Task: estimate the r2SCAN+D3(BJ) result for Zr2TaSe6 (C2/m).
Answer: avg. interlayer spacing 6.339 Å